First-principles data

r2SCAN meta-GGA gives LiLa2TaO6 [R-3, no. 148] a unit-cell volume (hexagonal axes, Z = 3) of 380.1 Å³. r2SCAN+D4 predicts that CsCu2BiCl6 [R-3] has a unit-cell volume (hexagonal axes, Z = 3) of 978.1 Å³. GFN1-xTB (tight binding) gives PtNi3Si4 [Pm, no. 6] (remark: doubtful: it relaxed to a cell whose proportions differ from the given one's by over 8%) a unit-cell volume (8 atoms) of 116.3 Å³. r2SCAN+U predicts that MnBO3 [R-3] has a unit-cell volume (hexagonal axes, Z = 6) of 275.1 Å³. RPBE gives MnFePdPt [Pmm2] (remark: not the ground state) a unit-cell volume (Z = 1) of 59.75 Å³. DFT-LDA predicts that 2H-CuAlO2 [P63/mmc] has a unit-cell volume (Z = 2) of 77.56 Å³. DFT-LDA gives SrZrC2I2 [Cm, no. 8] a unit-cell volume (Z = 2) of 277.7 Å³ and a volume per atom of 23.14 Å³. r2SCAN meta-GGA gives Sn3GeTe3Se [R3m, no. 160] a unit-cell volume (hexagonal axes) of 755.1 Å³ and a number of atoms in the cell of 24. r2SCAN+rVV10 gives In3SbS4 [P-4m2, no. 115] a unit-cell volume of 1543 Å³ and a number of atoms in the cell of 64. r2SCAN+rVV10 gives Th2Os2I [P63/mmc, no. 194] a unit-cell volume (10 atoms) of 278.3 Å³. GGA-PBEsol gives GeSe2 [Pa-3] a unit-cell volume of 290.2 Å³ and a number of formula units Z of 4. DFT-LDA gives CsCdI2Br [Pmm2, no. 25] a unit-cell volume (Z = 1) of 177.9 Å³. MACE-MPA-0 (machine-learned potential) predicts that Zr3PtNiZnAl3 [P-6] has a unit-cell volume (9 atoms) of 154.3 Å³. SevenNet-0 (machine-learned potential) predicts that FePt [P4/nmm, no. 129] (remark: doubtful: it relaxed to a cell whose proportions differ from the given one's by over 8%) has a unit-cell volume (Z = 2) of 54.68 Å³. GGA-PBE gives Fe6TeSe5 [R32] a unit-cell volume (hexagonal axes) of 636.2 Å³ and a number of atoms in the cell of 36. r2SCAN meta-GGA gives Sr3PbHf4Ge4O20 [C2, no. 5] a unit-cell volume (64 atoms) of 899.2 Å³ and a volume per atom of 14.05 Å³. GGA-PBEsol predicts that WAlO4 [C2/m, no. 12] has a unit-cell volume (Z = 4) of 237.8 Å³ and a volume per atom of 9.908 Å³. PET-MAD-S 1.6 (machine-learned potential) gives SrAuBi [R3m, no. 160] a unit-cell volume (hexagonal axes, 18 atoms) of 557.4 Å³. r2SCAN+rVV10 gives EuCd2I6 [P-31m, no. 162] a unit-cell volume (9 atoms) of 350.4 Å³. r2SCAN+rVV10 predicts that YGaS3 [Cmcm] has a unit-cell volume of 434.8 Å³ and a number of formula units Z of 4. SCAN gives CsNaH2 [R3m] a unit-cell volume (hexagonal axes) of 261.1 Å³ and a number of formula units Z of 3. PBEsol+D3(BJ) predicts that CdHg2ZnTe4 [P-4m2, no. 115] has a unit-cell volume (8 atoms) of 256.5 Å³. DFT-LDA gives Nb2Pd [Fmmm, no. 69] a unit-cell volume (12 atoms) of 192.7 Å³. r2SCANh gives La2Tc3O9 [P-3c1, no. 165] a unit-cell volume of 359.8 Å³ and a number of formula units Z of 2. r2SCAN meta-GGA gives Fe3Rh2Pd3 [Pmmm, no. 47] a unit-cell volume (Z = 1) of 111.7 Å³. r2SCAN meta-GGA predicts that RhPd2Pt5 [Fmmm, no. 69] has a unit-cell volume (32 atoms) of 482.2 Å³. r2SCAN meta-GGA gives HfNbO4 [P21212, no. 18] a unit-cell volume (12 atoms) of 145.4 Å³. MACE-MPA-0 (machine-learned potential) gives MnFe3N4 [Fmm2, no. 42] a unit-cell volume (Z = 4) of 312.3 Å³. r2SCAN+rVV10 gives Cu3AsS4 [I-42m] a unit-cell volume (Z = 2) of 286.2 Å³. r2SCAN meta-GGA predicts that Zn8S3Se5 [R3m, no. 160] has a unit-cell volume (hexagonal axes) of 1032 Å³ and a number of atoms in the cell of 48. r2SCAN+rVV10 gives HgThTe4 [P4/nbm, no. 125] a unit-cell volume (Z = 2) of 432.7 Å³ and a volume per atom of 36.06 Å³. PW91 predicts that NaBiTi2O6 [P4mm] (remark: doubtful: it relaxed to a cell whose proportions differ from the given one's by over 8%) has a unit-cell volume of 128.6 Å³ and a number of atoms in the cell of 10.